K8Ge3V13O40 in P1, #1
functional: r2SCAN+U
conventional cell volume: 919.7 Å³
number of atoms in the cell: 64

SrBi2Te4 in R-3m, #166
functional: r2SCAN+rVV10
volume of the conventional unit cell (hexagonal axes, Z = 3): 751.2 Å³
volume per atom: 35.77 Å³

GeC in P42/mnm, #136
functional: r2SCAN
unit cell volume: 100.2 Å³
number of formula units Z: 4
volume per atom: 12.52 Å³

Au2InAs in Pmn21, #31
functional: PET-OMat-S (machine-learned potential)
unit cell volume (8 atoms): 169.9 Å³

KBF4 in I-4, #82
functional: r2SCAN
cell volume: 158.9 Å³
number of atoms in the cell: 12

AgCuVSO3 in P1
functional: PBEsol
conventional cell volume: 108.3 Å³
number of atoms in the cell: 7

ZrTaRu2 in P4/mmm, #123
functional: PBEsol
volume of the unit cell: 64.76 Å³
number of formula units Z: 1
volume per atom: 16.19 Å³

half-Heusler ThRhSb
functional: HSE06+D3
cell volume: 284.5 Å³
number of formula units Z: 4

Y4TiSb5 in I4/m, #87
functional: PBEsol
unit cell volume: 539.7 Å³
number of atoms in the cell: 20

NiAsS in Pmn21, #31
functional: PBEsol
conventional cell volume (6 atoms): 91.31 Å³

Zn3As2 in P42/nmc, #137
functional: HSE06
volume of the conventional unit cell: 205.9 Å³
number of atoms in the cell: 10

LaAu2GaSn in P4/nmm
functional: PBEsol
unit cell volume (Z = 2): 219.7 Å³